Computed values

[LDA] GeAs2S2Te2 (Imm2, no. 44): cell volume = 329.1 Å³, number of formula units Z = 2
[r2SCAN] NbVIr2 (P4/mmm, no. 123): unit cell volume = 59.12 Å³, number of atoms in the cell = 4
[CHGNet 0.3.0 (machine-learned potential)] diamond cubic Si (Fd-3m): volume of the unit cell (8 atoms) = 162.9 Å³
[PBEsol] LiSr2NS (P4/mmm, no. 123): unit cell volume (5 atoms) = 101.1 Å³
[r²SCAN+rVV10] AuCrSe2 (R-3m): volume of the conventional unit cell (hexagonal axes, 12 atoms) = 264.5 Å³
[PBEsol] In4GeO8 (C2/m, no. 12): unit cell volume (26 atoms) = 345.0 Å³, volume per atom = 13.27 Å³
[r2SCAN] Pt2ZrAl (Fm-3m, no. 225): unit cell volume = 269.0 Å³, number of atoms in the cell = 16
[r2SCAN] PrFeSb3 (Pbcm, no. 57): cell volume = 1007 Å³, number of formula units Z = 8, volume per atom = 25.18 Å³
[PBEsol] TiCu (P63/mmc, no. 194): conventional cell volume = 62.40 Å³, number of formula units Z = 2, volume per atom = 15.60 Å³
[r²SCAN-L] cubic perovskite BaCrO3 (remark: not the ground state): volume of the unit cell (5 atoms) = 60.37 Å³
[r2SCAN] TbOs2Si2 (I4/mmm): unit-cell volume (Z = 2) = 167.0 Å³, volume per atom = 16.70 Å³
[r²SCAN0] Mg4Nb2O9 (P-3c1): unit cell volume = 316.8 Å³, number of atoms in the cell = 30